DFT results

* Li4CaCu3F12 in Im-3: r2SCAN total magnetic moment per atom 0.15 μ_B/atom
* CaY4Co4RuC5 in P42/m: r2SCAN total magnetic moment per atom 0.00 μ_B/atom
* TiAg2 in #191: r2SCAN total magnetic moment per atom 0.00 μ_B/atom
* Mg2FeF6 in P42/mnm: r²SCAN+U total magnetic moment per atom 0.44 μ_B/atom
* Fe4CoGa2 in #166: r²SCAN-L total magnetic moment per atom 1.33 μ_B/atom
* NbMnTe4 in #10, constrained to the IrMnTe4 lattice: r²SCAN+SOC total magnetic moment per atom 0.72 μ_B/atom
* Li2UCl6 in #162: r2SCAN (remark: the magnetic order is undecided) total magnetic moment per atom 0.22 μ_B/atom
* CrSnO2 in #194, moments aligned in the same direction: AM05 total magnetic moment per atom 0.75 μ_B/atom
* M'-type YTaO4: PBE0 total magnetic moment per atom 0.00 μ_B/atom
* HfZr2VS8 in #21: HSE06 total magnetic moment per atom 0.08 μ_B/atom
* USb in #225, (001) slab, 12.2 Å thick film: TM total magnetic moment per atom 1.34 μ_B/atom
* Mn2SiO4 in I-42d: r2SCAN total magnetic moment per atom 0.00 μ_B/atom
* RhOF in P21: r2SCAN total magnetic moment per atom 0.00 μ_B/atom
* Sc8C4S2IBr in Pmm2: r2SCAN total magnetic moment per atom 0.00 μ_B/atom
* AgMnInTe3 in #1, (100) plane strained biaxially by +1.5%: r²SCANh total magnetic moment per atom 0.00 μ_B/atom
* C40 TaSi2 in P6422: vdW-DF2 total magnetic moment per atom 0.00 μ_B/atom